Computed values

V10Ga6C (space group P-31m) by r2SCAN => convex hull distance ΔE_hull 7 meV atom⁻¹, crystal binding energy relative to isolated atoms 4.55 eV per atom, electronic DOS g(EF) 0.63 per eV per atom, unenhanced Sommerfeld coefficient γ 25.2 mJ/(mol K²), density 6.91 g/cm3
CaGa2N2 (space group R-3m) by r2SCAN, quasi-harmonic to first order, at constant pressure, with the electrons' part, if any => CP (r²SCAN, T = 300 K) 101.5 J/(mol K)
Hf2V2C3N (space group Pmmm) by PBEsol+DMFT => coefficient of the T-linear term in the electronic heat capacity 8.440 mJ/(mol K²)
ZrHg (space group P4/mmm) by r2SCAN => convex hull distance ΔE_hull 0.0 meV atom⁻¹, electronic DOS g(EF) 0.55 per eV per atom, unenhanced Sommerfeld coefficient γ 2.58 mJ/(mol K²), density 11.35 g/cm3, DFT+SOC formation energy -0.318 eV per atom
AgZn2 (space group Cm) by r2SCAN => convex hull distance ΔE_hull 18 meV atom⁻¹, crystal binding energy relative to isolated atoms 1.97 eV per atom, electronic DOS g(EF) 0.23 per eV per atom, unenhanced Sommerfeld coefficient γ 1.62 mJ/(mol K²), density 8.71 g/cm3
Nb4GaC2As (space group P-6m2) by r2SCAN => convex hull distance ΔE_hull 18 meV atom⁻¹, crystal binding energy relative to isolated atoms 6.50 eV per atom, electronic DOS g(EF) 0.33 per eV per atom, unenhanced Sommerfeld coefficient γ 6.24 mJ/(mol K²), density 7.77 g/cm3
Sr2Pt4Sb3As (space group P-4m2) by r2SCAN => convex hull distance ΔE_hull 26 meV atom⁻¹, crystal binding energy relative to isolated atoms 4.53 eV per atom, electronic DOS g(EF) 0.47 per eV per atom, unenhanced Sommerfeld coefficient γ 11.1 mJ/(mol K²), density 10.25 g/cm3, DFT+SOC formation energy -0.818 eV per atom
Sc2Ni3Zn4 (space group Fmmm) by r2SCAN => convex hull distance ΔE_hull 15 meV atom⁻¹, crystal binding energy relative to isolated atoms 3.50 eV per atom, electronic DOS g(EF) 0.43 per eV per atom, unenhanced Sommerfeld coefficient γ 9.18 mJ/(mol K²), density 6.82 g/cm3
anatase HfO2 by r2SCAN => CV,m at 50 K 9.6 J/(mol K), CV,m at 100 K 25.2 J/(mol K), CV,m at 200 K 45.9 J/(mol K), CV,m at 298 K 57.0 J/(mol K), CV,m at 600 K 69.3 J/(mol K), CV,m at 1000 K 72.6 J/(mol K) [observed: HfO2 (phase not stated): heat capacity 59.1 J/(mol K)]
Mn2FeIr9 (space group P4/mmm) by r2SCAN => convex hull distance ΔE_hull 23 meV atom⁻¹, crystal binding energy relative to isolated atoms 6.45 eV per atom, electronic DOS g(EF) 0.84 per eV per atom, unenhanced Sommerfeld coefficient γ 23.8 mJ/(mol K²), density 18.89 g/cm3, DFT+SOC formation energy -0.192 eV per atom
VZnGa2, (100)-cut slab, about 9 Å thick, with Ti for the outermost V by PBEsol+DMFT => coefficient of the T-linear term in the electronic heat capacity 12.612 mJ/(mol K²)
B1 TiC by r2SCAN with the coupling to phonons => Sommerfeld coefficient γ (r2SCAN, SOC-corrected where applicable) 0.71 mJ/(mol K²) [observed: Sommerfeld coefficient 0.51 mJ/(mol K²) (B1 (NaCl type))]